Calculated properties

We ran r2SCAN+rVV10 on Cs$_5$AsS$_4$Br$_2$ [Amm2, No. 38] and found that its convex hull distance ΔE$_{hull}$ is 86 meV atom⁻¹, its cohesive energy of the solid is 3.19 eV atom⁻¹ and its mass per unit volume is 3.50 g/cm^3. When MgMnSn [P4/nmm, No. 129] is calculated with PET-OMat-S (machine-learned potential), the G$_{VRH}$ is 18.33 GPa, the isotropic Young's modulus in the Voigt–Reuss–Hill (VRH) scheme is 47.38 GPa, the max. Γ phonon freq. (computed cell) is 224.2 cm⁻¹, the VRH Poisson's ratio is 0.292, the longitudinal sound velocity v$_l$ (polycrystalline) is 3.384 km s⁻¹ and the aggregate shear-wave velocity V$_S$ is 1.833 km s⁻¹. We ran WC on B2 NiMn (+4.5% strain along [111], no Poisson relaxation) and found that its net spin moment is 2.21 μ_B/atom. When the (0001) facet of trilithium arsenide [P6$_3$/mmc, No. 194] (film 11.7 angstroms in thickness) is calculated with GW (G₀W₀@r2SCAN), the theoretical smallest valence-to-conduction band gap at the same k-point is 2.560 eV. When amorphous ZrO$_2$ with a crystalline MoZrC$_2$ metal gate, interfacial oxygen 2 nm⁻² is calculated with DFT-r2SCAN (remark: a learned potential made the glass; this method failed its lab check), the WF_eff is 3.674 eV. When α-Ga$_4$GeO$_8$ (600 K) is calculated with DFT-r2SCAN, the phonon thermal conductivity is 7.0 W/m·K, the κ$_L$ (isotopically pure) is 7.0 W/m·K, the phonon thermal conductivity for a grain size of 100 nm is 5.2 W/m·K, the thermal diffusivity α (lattice only) is 2.0 mm²/s, the constant-volume volumetric heat capacity ρc_v is 3.47 MJ/(m³ K) and the anharmonic phonon linewidth as a percentage of phonon frequency (weighted by heat capacity) is 3.2. When CsIn$_3$Cl$_8$ [P$\bar{3}$m1, No. 164] is calculated with r2SCAN+rVV10, the d$_{NN}$(In–Cl) is 2.36 Å and the d$_{NN}$(Cs–Cl) is 3.50 Å. We ran DFT-r2SCAN on CaAgAu4In2 [R-3m] and found that its PDOS(E$_F$) of calcium 3d orbitals per eV per atom of Ca is 0.37, its PDOS(E$_F$) of silver 4d orbitals per eV per atom of Ag is 0.057, its PDOS(E$_F$) of gold 5d orbitals per eV per atom of Au is 0.081, its PDOS(E$_F$) of indium 5s orbitals per eV per atom of In is 0.13 and its PDOS(E$_F$) of indium 5p orbitals per eV per atom of In is 0.50. We ran DFT-r2SCAN on Na$_2$B$_2$Se$_7$ [C2/c, No. 15] and found that its CBM effective mass is 0.62 m0. When NaBaPuCl$_6$ [P$\bar{3}$1c, No. 163] is calculated with DFT-HSE06, the theoretical energy gap is 3.72 eV. When interstitial Ag in Ag3PS4 [Pmn21] is calculated with r2SCAN with HSE06 band edges, the (1+/1-) charge transition level above the VBM is 1.60 eV and the (1+/1-) charge transition level below the CBM is 0.64 eV. When RbNbOBr$_2$Cl$_2$ [C2, No. 5] is calculated with r2SCAN+rVV10, the magnitude of e²qQ/h at the Nb site is 92.4 MHz, the highest Nb NQR frequency is 15.1 MHz, the EFG V$_{zz}$ (O) is -1.76 ×10²¹ V/m², the quadrupole asymmetry parameter for oxygen is 0.58, the magnitude of e²qQ/h at the O site is 1.09 MHz and the highest O NQR frequency is 0.309 MHz. We ran r2SCAN+rVV10 on ordered K$_{1.5}$Li$_{0.5}$CeS$_3$ [C2/m, No. 12] and found that its mean atomic volume is 25.8 Å³ per atom. When Sc$_2$Zn$_3$Al [P6$_3$/mmc, No. 194] is calculated with DFT-r2SCAN, the unscreened Drude plasma energy is 3.78 eV, the lowest of the three principal unscreened plasma energies is 3.08 eV, the lowest plasmon frequency is 13.90 eV, the plasmonic quality factor −ε$_1$/ε$_2$ at 633 nm is 0.28, the fraction of incident sunlight absorbed by an opaque specimen is 39 % and the visible light transmittance of a 10 nm film is 31 %. We ran DFT-r2SCAN on Co$_3$PdSb$_8$ [P2/m, No. 10] (remark: metallic, and in good metals electrons carry most of the heat) and found that its bulk-to-shear modulus ratio is 1.97, its speed of longitudinal sound waves is 4.55 km s⁻¹, its transverse speed of sound is 2.50 km s⁻¹, its average speed of sound is 2.79 km s⁻¹, its Debye temperature T$_D$ is 301 K and its lower limit of lattice thermal conductivity is 0.70 W/m·K. When SrCuCmSe3 [Cmcm] is calculated with r2SCAN+rVV10, the hole effective mass along a is 0.89 m0, the hole eff. mass (c direction) is 1.1 m0 and the m*$_h$,b is 1.9 m0. When the Bi (0001)/quartz-structured GeO$_2$ (0001) interface is calculated with r2SCAN+rVV10 (remark: this method failed a lab check: a work of adhesion's change between two substrates), the work of separation is 0.25 J/m^2 and the work of adhesion (limited to the metal's work of cohesion) is 0.25 J/m^2. When the LiF (100)/CaMg$_2$As$_2$ (10$\bar{1}$1) interface is calculated with r2SCAN+rVV10 with HSE06 band edges, the hole barrier from the film into the substrate is -6.34 eV and the electron barrier from the substrate into the film is 3.67 eV. We ran r2SCAN+rVV10 on Al$_2$SiTe$_6$ [C2/c, No. 15] and found that its convex hull distance ΔE$_{hull}$ is 119 meV atom⁻¹, its cohesive energy of the solid is 3.25 eV atom⁻¹, its mass per unit volume is 4.26 g/cm^3 and its E$_{form}$ (SOC) is -0.204 eV atom⁻¹. When KZrS$_2$ [R$\bar{3}$m, No. 166] is calculated with HSE12s, the theoretical energy gap is 0.00 eV. We ran DFT-r2SCAN on KMnP [P4/nmm, No. 129] and found that its critical temperature for antiferromagnetic order is 350 K, its T$_{MFA}$ is 1200 K, its Curie-Weiss temperature θ$_{CW}$ is -2350 K, its bandwidth of spin-wave excitations is 139 meV and its minimum spin-wave velocity is 7.9 km s⁻¹. When Nb$_{12}$GaSn$_3$ [Pmmm, No. 47] is calculated with DFT-r2SCAN, the electronic DOS at the Fermi energy is 1.47 per eV per atom. When V$_{Se}^{0}$ (site 2 of 2) in ordered Hg$_{0.125}$Zn$_{0.875}$S$_{0.75}$Se$_{0.25}$ [P3m1, No. 156] (48-atom supercell, referenced to the pure elements) is calculated with PBEsol+D3 (remark: doubtful: it includes the strain energy of another functional's geometry), the ΔE$_f$ is 4.32 eV. When Cs$_2$CuAmBr$_6$ [Fm$\bar{3}$m, No. 225] is calculated with r2SCAN+rVV10, the Cu spin moment magnitude (with SOC) is 0.16 μB, the Am spin moment magnitude (with SOC) is 5.83 μB and the total spin mag. moment incl. SO coupling is 5.85 μB per formula unit.